| compound | symmetry | case | functional | remark | result |
|---|---|---|---|---|---|
| orthorhombic InGaB2N4 | Amm2 | +3.6% strain along [010], no Poisson relaxation | PBEsol | - | min. optical phonon freq. at Γ (imag. as negative) -172.8 1/cm; average high-frequency dielectric constant 6.536; directionally averaged long-wavelength refractive index 2.557 |
| orthorhombic Mo3B4 | Immm | - | PBEsol | - | min. optical phonon freq. at Γ (imag. as negative) 104.3 1/cm |
| NaCaLaBr6 | P3 | -2.25% biaxial strain in the (11-20) plane, other dimensions held | r2SCAN | - | min. optical phonon freq. at Γ (imag. as negative) 47.85 1/cm; average high-frequency dielectric constant 3.923; directionally averaged long-wavelength refractive index 1.981 |
| orthorhombic TiRh5 | Cmmm | external pressure of 15 GPa | HISS | - | min. optical phonon freq. at Γ (imag. as negative) 153.8 1/cm |
| InAu2Sb | Pm | -0.75% uniaxial strain along [010] | HSE06 | doubtful: it relaxed to a cell whose proportions differ from the given one's by over 8% | min. optical phonon freq. at Γ (imag. as negative) 42.33 1/cm |
| trigonal RbKZn2Sb2 | P-3m1 | - | PET-OMat-S (machine-learned potential) | - | min. optical phonon freq. at Γ (imag. as negative) 34.44 1/cm; average lattice thermal conductivity at 300 K 1.797 W m-1 K-1; κph(300 K) perpendicular to the c axis 2.413 W m-1 K-1; c-axis lattice thermal conductivity at 300 K 0.566 W m-1 K-1; orientation-averaged phonon thermal conductivity at 300 K for isotopically pure material 1.825 W m-1 K-1 |
| AgScS2 | P3m1 | - | PBEsol | - | min. optical phonon freq. at Γ (imag. as negative) 59.83 1/cm; average high-frequency dielectric constant 8.906; isotropically averaged linear thermal expansion coefficient (TEC) at 300 K 7.765 ×10⁻⁶ K⁻¹; linear thermal expansion coefficient perpendicular to the c axis at 300 K -5.790 ×10⁻⁶ K⁻¹; c-axis coefficient of thermal expansion (CTE) at 300 K 34.88 ×10⁻⁶ K⁻¹; mean Gruneisen parameter ⟨γ⟩ (300 K) 0.975 |
| tetragonal Co2Ni3 | I4/mmm | - | PBEsol | - | min. optical phonon freq. at Γ (imag. as negative) 133.8 1/cm |